[r²SCAN] ZnSbTe (Pmn21): volume of the unit cell (6 atoms) = 160.5 Å³, volume per atom = 26.74 Å³
[r²SCAN-L] Cu2MoNi (P4mm, #99): cell volume = 49.88 Å³, number of formula units Z = 1
[PET-OMat-S (machine-learned potential)] Co2In3 (P-3m1, #164): volume of the conventional unit cell (Z = 1) = 89.70 Å³
[PET-OMat-S (machine-learned potential)] CNZr3 (R3m, #160): volume of the conventional unit cell (hexagonal axes, Z = 3) = 227.4 Å³
[LDA] GeSb2Te4 (R-3m, #166): cell volume V (hexagonal axes, Z = 3) = 604.0 Å³, volume per atom = 28.76 Å³
[Stillinger-Weber (force field)] HgS3Zn2 (Imm2, #44): volume of the unit cell = 257.1 Å³, number of atoms in the cell = 12
[MACE-MPA-0 (machine-learned potential)] ordered Ta0.25Nb0.75Co2Al (Pm-3m, #221): unit cell volume (16 atoms) = 207.4 Å³
[PET-OMat-S (machine-learned potential)] Al5Rh6Ti (Cmmm, #65): volume of the conventional unit cell = 330.8 Å³, number of formula units Z = 2
[r²SCAN] AsFrO8P2 (P-3, #147): unit cell volume = 179.4 Å³, number of atoms in the cell = 12
[r²SCAN] IrLaPRhSn (P4/nmm, #129): conventional cell volume (10 atoms) = 188.5 Å³
[HSE] ClO3PbV (Pnma, #62): volume of the unit cell (24 atoms) = 412.3 Å³
[GGA-PBEsol] AgNaS (F-43m, #216): volume of the conventional unit cell = 238.8 Å³, number of atoms in the cell = 12, volume per atom = 19.90 Å³
[r²SCAN+rVV10] C22H28MgN2O10 (P-1, #2): volume of the unit cell = 579.6 Å³, number of formula units Z = 1, volume per atom = 9.200 Å³
[r²SCAN] CrCs12F28Ir3 (Immm, #71): unit cell volume (Z = 2) = 1796 Å³, volume per atom = 20.41 Å³
[PET-OMat-S (machine-learned potential)] CdO (P42/mnm, #136): volume of the conventional unit cell (8 atoms) = 143.0 Å³
[PET-OMAD-S (machine-learned potential)] InN4Sc2Y (I-4m2, #119): unit cell volume = 197.4 Å³, number of formula units Z = 2
[MS-PBEl] AlCuIr2 (P4/mmm, #123): unit cell volume (Z = 1) = 52.00 Å³, volume per atom = 13.00 Å³
[GGA-PBEsol] Fe3MnNi5Pt3 (Pmmm, #47): unit-cell volume (12 atoms) = 145.7 Å³, volume per atom = 12.14 Å³
[GGA-PBEsol] ZrMnFe (Imma): cell volume (Z = 4) = 165.4 Å³
[GGA-PBE] Eu2HgIn (Fm-3m, #225): volume of the conventional unit cell = 482.4 Å³, number of atoms in the cell = 16
[GGA-PBEsol] rock-salt AsSn: unit cell volume (Z = 4) = 186.7 Å³
[r²SCAN] Si3Ti2Zr3 (P63/mcm, #193): unit-cell volume = 280.5 Å³, number of formula units Z = 2, volume per atom = 17.53 Å³
[r²SCAN] HfPdSb (Pnma): unit cell volume (Z = 4) = 232.0 Å³
[LDA] AgK2Rb3Sb2 (R-3m, #166): unit cell volume (hexagonal axes, Z = 3) = 852.6 Å³, volume per atom = 35.52 Å³